First-principles data

Crystal & Symmetry & Theory & Remark & Result \\
\hline
CdHg2Zn2Te5 & R3m & PET-OMAD-S (machine-learned potential) & - & lowest optical phonon at the zone centre (negative if imaginary) 14.83 cm⁻¹ \\
tetragonal SnSi$_{11}$ & No. 115 & PET-OMat-S (machine-learned potential) & - & lowest optical phonon at the zone centre (negative if imaginary) 66.73 cm⁻¹; mean lattice thermal conductivity at 300 K 41.49 W/(m K); lattice thermal conductivity across the c axis at 300 K 52.06 W/(m K); lattice thermal conductivity along the c axis at 300 K 20.34 W/(m K); mean lattice thermal conductivity at 300 K with a single isotope of each element 44.64 W/(m K) \\
tetragonal Sc$_2$Rh$_4$Cu$_2$B & No. 139 & PBEsol & - & lowest optical phonon at the zone centre (negative if imaginary) 111.2 cm⁻¹ \\
cubic Ba$_2$SnMnO$_6$ & No. 225 & r2SCAN & not the ground state & lowest optical phonon at the zone centre (negative if imaginary) 135.1 cm⁻¹ \\